First-principles data

We ran r2SCAN+rVV10 on C2H8Co2O8P2 (space group P21/c) and found that its per-atom electron population of the occupied Co(3d) states is 7.2, its cobalt 3d band centre (filled states only, valence band top at zero) is -2.00 eV, its per-atom electron population of the occupied H(1s) states is 0.5, its hydrogen 1s band centre (filled states only, valence band top at zero) is -6.98 eV, its per-atom electron population of the occupied C(2p) states is 3.2 and its carbon 2p band centre (filled states only, valence band top at zero) is -5.74 eV.
We ran r2SCAN on TiV$_{5}$Mn$_{6}$ (space group Cmmm, No. 65) and found that its per-atom electron population of the occupied Ti(3d) states is 3.0, its E$_{F}$-referenced center of mass of the occupied Ti 3d partial DOS is -1.89 eV, its per-atom electron population of the occupied V(3d) states is 3.9, its E$_{F}$-referenced center of mass of the occupied V 3d partial DOS is -2.04 eV, its per-atom electron population of the occupied Mn(3d) states is 5.8 and its E$_{F}$-referenced center of mass of the occupied Mn 3d partial DOS is -2.42 eV.
When Mg$_{14}$ZnFeO$_{16}$ (space group P4/mmm, No. 123) is calculated with r2SCAN+U, the per-atom electron population of the occupied Zn(3d) states is 9.9, the zinc 3d band centre (filled states only, valence band top at zero) is -5.86 eV, the per-atom electron population of the occupied Fe(3d) states is 6.2, the iron 3d band centre (filled states only, valence band top at zero) is -3.36 eV, the per-atom electron population of the occupied O(2p) states is 5.5 and the oxygen 2p band centre (filled states only, valence band top at zero) is -3.83 eV.
We ran r2SCAN+rVV10 on C$_{11}$H$_{11}$F$_{2}$NO$_{3}$ (space group P2$_{1}$, No. 4) and found that its per-atom electron population of the occupied N(2p) states is 3.8, its nitrogen 2p band centre (filled states only, valence band top at zero) is -5.69 eV, its per-atom electron population of the occupied F(2p) states is 5.2 and its fluorine 2p band centre (filled states only, valence band top at zero) is -5.53 eV.
When Ce$_{3}$ON$_{2}$ (space group Immm, No. 71) is calculated with r2SCAN, the per-atom electron population of the occupied N(2p) states is 3.9 and the E$_{F}$-referenced center of mass of the occupied N 2p partial DOS is -3.11 eV.
We ran r2SCAN+U+rVV10 on Mn$_{3}$GeCl$_{8}$ (space group R-3m, No. 166) and found that its per-atom electron population of the occupied Mn(3d) states is 5.2, its manganese 3d band centre (filled states only, valence band top at zero) is -3.22 eV, its per-atom electron population of the occupied Ge(4s) states is 2.0, its germanium 4s band centre (filled states only, valence band top at zero) is -5.67 eV, its per-atom electron population of the occupied Ge(4p) states is 1.5 and its per-atom electron population of the occupied Cl(3p) states is 5.5.
We ran r2SCAN on NiRhPdGa (space group F-43m) and found that its per-atom electron population of the occupied Ni(3d) states is 8.7, its E$_{F}$-referenced center of mass of the occupied Ni 3d partial DOS is -1.78 eV, its per-atom electron population of the occupied Rh(4d) states is 8.5, its E$_{F}$-referenced center of mass of the occupied Rh 4d partial DOS is -2.60 eV, its per-atom electron population of the occupied Pd(4d) states is 9.3 and its E$_{F}$-referenced center of mass of the occupied Pd 4d partial DOS is -3.59 eV.
When Ti8CuAg3 (space group P4/mmm) is calculated with r2SCAN, the per-atom electron population of the occupied Ti(3d) states is 2.9, the E$_{F}$-referenced center of mass of the occupied Ti 3d partial DOS is -1.39 eV, the per-atom electron population of the occupied Cu(3d) states is 9.7, the E$_{F}$-referenced center of mass of the occupied Cu 3d partial DOS is -3.56 eV, the per-atom electron population of the occupied Ag(4d) states is 9.7 and the E$_{F}$-referenced center of mass of the occupied Ag 4d partial DOS is -5.42 eV.
We ran r2SCAN+rVV10 on MnPS3 (space group C2/m) and found that its per-atom electron population of the occupied Mn(3d) states is 5.3, its manganese 3d band centre (filled states only, valence band top at zero) is -2.68 eV, its per-atom electron population of the occupied P(3p) states is 2.9, its per-atom electron population of the occupied S(3p) states is 4.6 and its sulfur 3p band centre (filled states only, valence band top at zero) is -3.16 eV.
We ran r2SCAN+rVV10 on HoZrSb (space group I4/mmm, No. 139) and found that its per-atom electron population of the occupied Sb(5p) states is 3.7 and its E$_{F}$-referenced center of mass of the occupied Sb 5p partial DOS is -3.31 eV.
We ran r2SCAN on CoPt12Sn3 (space group P4/mmm) and found that its per-atom electron population of the occupied Sn(5p) states is 2.5 and its E$_{F}$-referenced center of mass of the occupied Sn 5p partial DOS is -5.38 eV.
We ran r2SCAN on KSmHP3O10 (space group P-1) and found that its per-atom electron population of the occupied P(3p) states is 1.1, its phosphorus 3p band centre (filled states only, valence band top at zero) is -5.22 eV, its per-atom electron population of the occupied O(2p) states is 5.0 and its oxygen 2p band centre (filled states only, valence band top at zero) is -2.63 eV.
We ran r2SCAN on Na$_{4}$MnPu$_{3}$S$_{8}$ (space group R-3m, No. 166) and found that its per-atom electron population of the occupied Mn(3d) states is 5.3, its E$_{F}$-referenced center of mass of the occupied Mn 3d partial DOS is -3.03 eV, its per-atom electron population of the occupied Pu(6d) states is 2.2, its per-atom electron population of the occupied Pu(5f) states is 5.2, its E$_{F}$-referenced center of mass of the occupied Pu 5f partial DOS is -1.32 eV and its per-atom electron population of the occupied S(3p) states is 4.8.
When Tl$_{2}$AgVCl$_{6}$ (space group C2/m, No. 12) is calculated with r2SCAN+U+rVV10, the per-atom electron population of the occupied Tl(6s) states is 2.0, the thallium 6s band centre (filled states only, valence band top at zero) is -3.64 eV, the per-atom electron population of the occupied Tl(6p) states is 0.7, the per-atom electron population of the occupied Ag(4d) states is 9.9, the silver 4d band centre (filled states only, valence band top at zero) is -1.80 eV and the per-atom electron population of the occupied V(3d) states is 3.4.
We ran r2SCAN on Hf$_{3}$IrAl$_{3}$Si$_{2}$ (space group P-62m, No. 189) and found that its per-atom electron population of the occupied Si(3p) states is 3.0 and its E$_{F}$-referenced center of mass of the occupied Si 3p partial DOS is -4.12 eV.
We ran r2SCAN+rVV10 on Sr$_{4}$GeBr$_{4}$ (space group C2/m, No. 12) and found that its per-atom electron population of the occupied Ge(4s) states is 1.7, its germanium 4s band centre (filled states only, valence band top at zero) is -7.25 eV, its per-atom electron population of the occupied Ge(4p) states is 4.6, its germanium 4p band centre (filled states only, valence band top at zero) is -0.88 eV, its per-atom electron population of the occupied Br(4p) states is 5.7 and its bromine 4p band centre (filled states only, valence band top at zero) is -5.44 eV.